First-principles data

PET-OMAD-S (machine-learned potential) run on La4PdPSeS (space group P2/m) finished: unit cell volume = 211.7 Å³, number of formula units Z = 1, volume per atom = 26.46 Å³
SevenNet-0 (machine-learned potential) run on Ga3InZn8La4 (space group Fmm2) finished: cell volume = 1350 Å³, number of formula units Z = 4
r2SCAN meta-GGA run on Tl3Mn4As4 (space group I4/mmm) finished: conventional cell volume (22 atoms) = 515.2 Å³, volume per atom = 23.42 Å³
MS2 run on MgSr2S3 (space group P-3m1) finished: cell volume V (6 atoms) = 143.4 Å³, volume per atom = 23.90 Å³
PBE+D3(BJ) run on Ga2SeS (space group P3m1) finished: unit cell volume = 366.3 Å³, number of formula units Z = 4
DFT (PBEsol) run on Zn3HgTe4 (space group R3m) finished: unit cell volume (hexagonal axes, 24 atoms) = 709.5 Å³
r2SCAN meta-GGA run on U3TiSn5 (space group P63/mcm) finished: cell volume (Z = 2) = 454.0 Å³
r2SCAN meta-GGA run on barium zinc fluoride (space group Cmc21) finished: conventional cell volume = 355.4 Å³, number of atoms in the cell = 24, volume per atom = 14.81 Å³
r2SCAN meta-GGA run on In2Au (space group Pnma) finished: unit cell volume (Z = 4) = 270.5 Å³
rev-vdW-DF2 run on RaAl2Br6 (space group R3) finished: volume of the unit cell (hexagonal axes, Z = 3) = 984.0 Å³
DFT-LDA run on LiCuSc2Se4 (space group I-42m) finished: cell volume = 377.6 Å³, number of formula units Z = 2
r2SCAN meta-GGA run on Al3Ag8La3 (space group C2/m) finished: cell volume V = 602.8 Å³, number of atoms in the cell = 28
r2SCAN meta-GGA run on Ga5Mn2 (space group P4/mbm) finished: cell volume V (Z = 2) = 207.9 Å³, volume per atom = 14.85 Å³
r2SCAN meta-GGA run on CuZr2O5 (space group P21/c) finished: unit cell volume = 730.9 Å³, number of formula units Z = 8, volume per atom = 11.42 Å³
DFT-LDA run on GeBi2S2Te2 (space group R3m) finished: volume of the unit cell (hexagonal axes, 21 atoms) = 556.8 Å³
r2SCAN meta-GGA run on Al3Ni2Y (space group P6/mmm) finished: cell volume V = 94.02 Å³, number of atoms in the cell = 6, volume per atom = 15.67 Å³
r2SCAN meta-GGA run on Mg5LaCa2 (space group I4/mmm) finished: cell volume (16 atoms) = 462.2 Å³, volume per atom = 28.89 Å³
PET-OMAD-S (machine-learned potential) run on PbCdSr2S4 (space group P2/m) finished: unit cell volume = 197.7 Å³, number of atoms in the cell = 8, volume per atom = 24.71 Å³
r2SCAN meta-GGA run on Mo2SiGe (space group Amm2) finished: conventional cell volume = 117.6 Å³, number of atoms in the cell = 8
r²SCANh run on Hf3Ba2O8 (space group C2/m) finished: cell volume = 425.1 Å³, number of atoms in the cell = 26
DFT (PBE) run on Na2AgAuTeSe (space group Pmm2) finished: unit cell volume = 145.2 Å³, number of formula units Z = 1
r2SCAN meta-GGA run on ScGe3N5 (space group Pnma) finished: unit-cell volume = 448.6 Å³, number of formula units Z = 4, volume per atom = 12.46 Å³
r2SCAN meta-GGA run on Al2CoTi (space group Fm-3m) finished: cell volume = 218.8 Å³, number of atoms in the cell = 16
DFT (PBE) run on CoSrCO2 (space group P4/mmm) finished: volume of the unit cell (Z = 1) = 59.54 Å³, volume per atom = 11.91 Å³